DFT results

- HfN3Y2 (C2/m): MACE-MPA-0 (machine-learned potential) cell volume V (12 atoms) 162.8 Å³
- Li5InP (P4/mmm): GGA-PBE cell volume V (Z = 1) 124.2 Å³
- ZrTi2C3 (P-3m1): GGA-PBEsol cell volume V 65.18 Å³, number of formula units Z 1, volume per atom 10.86 Å³
- Ba7KO32W8 (P1): B3LYP cell volume V 844.8 Å³, number of atoms in the cell 48, volume per atom 17.60 Å³
- lithium bismuthate (LiBiO3) (R-3): SevenNet-l3i5 (machine-learned potential) cell volume V (hexagonal axes, Z = 6) 392.0 Å³
- TaTiVMo5 (I4mm): r2SCAN+SOC cell volume V 248.3 Å³, number of atoms in the cell 16
- CoGa2SrZn (P4/mmm): GGA-PBEsol cell volume V (Z = 1) 96.18 Å³
- CoSi3Zr (Cmmm): GGA-PBEsol cell volume V 293.3 Å³, number of formula units Z 4, volume per atom 14.67 Å³
- SnGeSeS3 (P1): SevenNet-0 (machine-learned potential) cell volume V 172.6 Å³, number of atoms in the cell 6
- FrI3Mg (P63/mmc): GGA-PBEsol cell volume V 402.6 Å³, number of formula units Z 2, volume per atom 40.26 Å³
- CoFe6Ni (Cmmm): GGA-PBEsol cell volume V (16 atoms) 174.6 Å³
- BaHfO6SrTi (F-43m): DFT-LDA cell volume V 509.0 Å³, number of atoms in the cell 40, volume per atom 12.72 Å³
- tetragonal barium tetrafluorostannate: PBE+D3(BJ) cell volume V (12 atoms) 210.1 Å³
- Co4SrY8 (I4/m): r²SCAN cell volume V (26 atoms) 738.7 Å³, volume per atom 28.41 Å³
- Mg2STe (Cmmm): PET-MAD-S 1.6+D3(BJ) (machine-learned potential) cell volume V 455.4 Å³, number of formula units Z 4, volume per atom 28.46 Å³
- Pt3Cu2Zn (Cmmm): r²SCAN cell volume V 164.2 Å³, number of atoms in the cell 12
- LaY2Tl3Se6 (C2/m): SevenNet-l3i5 (machine-learned potential) cell volume V (Z = 2) 737.7 Å³
- L12 Cu3Pd: GGA-PBEsol cell volume V 48.60 Å³, number of atoms in the cell 4, volume per atom 12.15 Å³
- tellurium dioxide (TeO2) (Fdd2): r²SCAN cell volume V 383.3 Å³, number of atoms in the cell 24
- CoNb2 (I4/mmm): GGA-PBEsol cell volume V 90.49 Å³, number of atoms in the cell 6
- MnCoNi2 (Pmmm): GGA-PBEsol cell volume V 42.60 Å³, number of formula units Z 1, volume per atom 10.65 Å³
- ZrTiO4 (P2/c): SevenNet-0 (machine-learned potential) cell volume V 131.4 Å³, number of atoms in the cell 12
- BZr2 (C2/m): r²SCAN cell volume V (Z = 4) 203.4 Å³
- AlCr3 (Pm-3n): r²SCAN cell volume V (8 atoms) 116.2 Å³
- ScInSe2 (R-3m): r²SCAN cell volume V (hexagonal axes, 12 atoms) 306.0 Å³
- AuIrTi4 (P4/mmm): DFT-LDA cell volume V (6 atoms) 92.06 Å³, volume per atom 15.34 Å³
- MgZn2CdO4 (Pm): MACE-MPA-0 (machine-learned potential) cell volume V 112.5 Å³, number of formula units Z 1, volume per atom 14.07 Å³
- Ca2LuO6Sb (C2/m): r²SCAN cell volume V 260.8 Å³, number of formula units Z 2, volume per atom 13.04 Å³
- CuIn5Y (P4/mmm): vdW-DF3-opt2 cell volume V (Z = 1) 161.3 Å³
- TbBiCl6 (C2): r2SCAN+rVV10 cell volume V 488.6 Å³, number of formula units Z 2
- HfTi2SiC4 (P3m1): r²SCAN cell volume V 104.3 Å³, number of atoms in the cell 8, volume per atom 13.03 Å³
- Lu3S8Y (P1): PET-OMat-S (machine-learned potential) cell volume V (Z = 1) 264.7 Å³